When trigonal Sc2GaF9 (P-3m1) (uniaxial ε_[0001] = -3.6%, ε_⊥ = 0) is calculated with PBEsol, the uniaxial stress, positive in tension is -5.003 GPa.